Bi2NiO6 (P42/mnm) was studied in r2SCANh, where its unit cell volume (Z = 2) equals 223.0 Å³.
orthorhombic Pd2Al (Pnma) was studied in HSE06 hybrid DFT, where its unit cell volume equals 172.2 Å³, its number of atoms in the cell equals 12 and its volume per atom equals 14.35 Å³.
Sn2TaSe4Te2 (C2/m) was studied in DFT (PBEsol), where its unit cell volume (18 atoms) equals 480.3 Å³.
Within r2SCAN meta-GGA, tetragonal RuPtNiAl3 (P4mm) is found to have a cell volume of 78.78 Å³ and a number of atoms in the cell of 6.